Task: estimate the SOGGA result for ordered Mg0.5Zn0.5In2Se4 (R3m) (remark: doubtful: it includes the strain energy of another functional's geometry).
Answer: formation energy per atom -0.55 eV/atom

Task: estimate the r²SCAN result for Br1 I1 K1 (C2/m).
Answer: formation energy per atom -1.39 eV/atom

Task: estimate the vdW-DF2 result for Ti4Al (I4/mmm) (remark: doubtful: it includes the strain energy of another functional's geometry).
Answer: formation energy per atom -0.13 eV/atom

Task: estimate the r²SCAN result for As1 Cu1 Sn1 Te1 (R3m).
Answer: formation energy per atom -0.14 eV/atom

Q: What does r²SCAN+U give for K1 Mn1 Na1 O10 Si4 (P-1)?
A: The formation energy per atom is -2.87 eV/atom.

Task: estimate the r²SCAN+U result for F5 Ni1 Pd1 (P-1).
Answer: formation energy per atom -1.76 eV/atom

Q: What does r²SCAN give for ordered CaMgSi0.5Ge0.5 (Pmc2_1)?
A: The formation energy per atom is -0.58 eV/atom.

Task: estimate the r²SCAN result for Ag1 Ni2 Y4 (Cc).
Answer: formation energy per atom -0.23 eV/atom

Task: estimate the r²SCAN result for Ir2 Rh1 Sc3 (P-3m1).
Answer: formation energy per atom -1.11 eV/atom

Task: estimate the r²SCAN result for CaPt2Zn2 (I4/mmm).
Answer: formation energy per atom -0.77 eV/atom

Task: estimate the r²SCAN result for In3 Pt1 Sr1 (Pnma).
Answer: formation energy per atom -0.66 eV/atom

Task: estimate the PBEsol result for HgAl4As4S (R3m).
Answer: formation energy per atom -0.42 eV/atom